Formula, Space group, Method, Result
Fr2RbCoF6, Immm, hybrid DFT (HSE06), largest absolute integrated magnetization in any Co atomic sphere 3.22 Bohr magnetons; largest absolute integrated magnetization in any F atomic sphere 0.10 Bohr magnetons
Li3Ni2OsO6, "C2/m, monoclinic", hybrid DFT (HSE06), largest absolute integrated magnetization in any Ni atomic sphere 1.67 Bohr magnetons; largest absolute integrated magnetization in any Os atomic sphere 1.49 Bohr magnetons
Zn3CoAl8O16, P-4m2, hybrid DFT (HSE06), largest absolute integrated magnetization in any Co atomic sphere 2.51 Bohr magnetons
PbMnNpO5, P-1, hybrid DFT (HSE06), largest absolute integrated magnetization in any Mn atomic sphere 4.01 Bohr magnetons; largest absolute integrated magnetization in any Np atomic sphere 1.13 Bohr magnetons
NiSnF4, P-1, hybrid DFT (HSE06), largest absolute integrated magnetization in any Ni atomic sphere 1.76 Bohr magnetons
Sr10Cu5W4MoO30, "I4/m, tetragonal", hybrid DFT (HSE06), largest absolute integrated magnetization in any Cu atomic sphere 0.77 Bohr magnetons
Na2MgMn2O6, C2/m, hybrid DFT (HSE06), largest absolute integrated magnetization in any Mn atomic sphere 2.68 Bohr magnetons
NiHf3S6, "R-3, rhombohedral", hybrid DFT (HSE06), largest absolute integrated magnetization in any Ni atomic sphere 0.95 Bohr magnetons